When Zn8Ge7SiTe8O48 in #149 is calculated with r2SCANh, the cell volume (72 atoms) is 763.9 Å³.

When CaBaSi in #62 is calculated with r2SCAN+D3(BJ)-ATM, the unit cell volume (Z = 4) is 390.1 Å³ and the volume per atom is 32.51 Å³.

When Al3Co4Si in #146 is calculated with HSE06 hybrid DFT, the conventional cell volume (hexagonal axes, Z = 3) is 271.5 Å³.

When CaC2 in P2 is calculated with r2SCAN meta-GGA, the cell volume V (12 atoms) is 194.6 Å³.